First-principles data

tetragonal Co6SiSb in No. 123 was studied in PBEsol, where its unit cell volume equals 88.85 Å³, its number of atoms in the cell equals 8 and its volume per atom equals 11.11 Å³. Within PBEsol, Ca2Cu2AsSb in P-6m2 is found to have a unit cell volume of 125.5 Å³ and a number of atoms in the cell of 6. monoclinic CsLa18O27 in No. 12 was studied in r2SCAN, where its unit cell volume (92 atoms) equals 1848 Å³. La3P2O in Immm was studied in PBEsol, where its unit cell volume (12 atoms) equals 277.9 Å³. Within r2SCAN, In3AsS2 in Immm is found to have a unit cell volume of 269.4 Å³, a number of atoms in the cell of 12 and a volume per atom of 22.45 Å³. rhombohedral Sc2SiTe in No. 166 was studied in PBEsol, where its unit cell volume (hexagonal axes) equals 265.9 Å³ and its number of atoms in the cell equals 12. Within r²SCAN+D3(BJ), triclinic TeI (tellurium monoiodide) in No. 2 is found to have a unit cell volume of 313.2 Å³ and a number of formula units Z of 4. rhombohedral Y2CI2 in No. 166 was studied in HSE06+D3, where its unit cell volume (hexagonal axes) equals 382.5 Å³ and its number of formula units Z equals 3.